Calculated properties

Q: What does r2SCAN+rVV10 give for ZrHSI [R3m]?
A: The layer thickness between outermost atomic planes is 3.67 angstrom, the layer strain upon isolation from the bulk is 0.2 %, the interlayer d-spacing of the bulk is 6.86 angstrom and the minimum interlayer atom–atom distance is 3.83 angstrom.